Crystal; Space group; Functional; Remark; Net magnetic moment [μB per formula unit]
scheelite-type EuO4W; -; DFT-LDA; in its own antiferromagnetic order; 0.00
AlEu2Zn7; P-4m2, no. 115; GGA-PBEsol; another spin order may be lower; 13.80
Ac2FeNaO6; Fm-3m, no. 225; optB88-vdW; not the ground state; 3.02
NaNbO2; P6_3/mmc, no. 194; HSE; -; 0.00
CsF2Tl; Fm-3m, no. 225; r2SCAN+rVV10; -; 0.00
AlF6Na3; Fm-3m, no. 225; r²SCAN; -; 0.00
As2Cs3PZn3; Cmcm, no. 63; r²SCAN; -; 0.00
MgAgAs-type LuPtSb; -; HSE; -; 0.00
LiO2Y; Pnma, no. 62; r²SCAN; -; 0.00
AgBaBr3; Pnma, no. 62; HSEsol; -; 0.00
Mg2NbN3; Cc; r²SCAN; -; 0.00
Cu2MgO4; P2/m, no. 10; r²SCAN; the magnetic order is undecided; 0.00
brookite O2Ti; Pbca, no. 61; r²SCAN; -; 0.00
O4TiV; Pc, no. 7; LDA+U; -; 1.00
rhombohedral BiFeO3; R3c, no. 161; HSE03; not the ground state; 5.00
Co2Fe13; C2/m, no. 12; r²SCAN; -; 37.86
KLaTe2; R-3m, no. 166; r²SCAN; -; 0.00
Co2Fe8GaSn; I4/mmm, no. 139; DFT-LDA; another spin order may be lower; 20.5
Ce2HfN2S2; I4/mmm, no. 139; GGA-PBEsol; another spin order may be lower; 1.91
CoFeNi3; Cm, no. 8; AM05; -; 6.14
Al7As7Ga6MoSSb6; R3, no. 146; r2SCAN+rVV10; -; 0.00
BF4Li; I4_1/amd, no. 141; r²SCAN; -; 0.00
NaMnO2; P21/c; r²SCAN; -; 0.00
LiCo4GaO8; P213; r2SCAN+U; -; 0.00
BaPb; Cmcm, no. 63; r²SCAN; -; 0.00
BiIn2; P6_3/mmc, no. 194; r²SCAN; -; 0.00
CrHfSe4; P2/m, no. 10; r2SCAN+rVV10; -; 2.39
PtCu4Al2; R-3m; r²SCAN; -; 0.00
AsCaRh6Si3; P-6m2, no. 187; r²SCAN; -; 0.00
F8Hg3Ni; Cmcm, no. 63; r²SCAN; -; 0.00
Fe2HfSi; Fm-3m; r²SCAN; -; 0.00
Al2Li3; R-3m, no. 166; GGA-PBE; -; 0.00